Mg₅Pd₁₀Si₁₆ (F4̄3m), (111) surface plane, terminated by 3 Pd, with 3 Si beneath
functional: r2SCAN meta-GGA
vacuum work function: 4.9 eV

TaNi5Te2 (I4/mmm), (001) surface, no spin
functional: r2SCAN+rVV10
vacuum work function: 4.2 eV